Calculated properties

Calculations on tetragonal Ag2GeHgSe4(001) surface in I-42m with RPBE (remark: relaxed again to a volume 10% larger than its try's) yield a RPBE ΔE_ads(*H) of 0.79 eV.
With RPBE, we obtain for orthorhombic Bi2Cu3In(021) surface in Cmcm (remark: relaxed again to a volume 9% larger than its try's) a RPBE ΔE_ads(*H) of 0.23 eV, a RPBE ΔE_ads(*S) of -0.63 eV and a hydrogen adsorption energy minus sulfur adsorption energy calculated with the RPBE functional of 0.86 eV.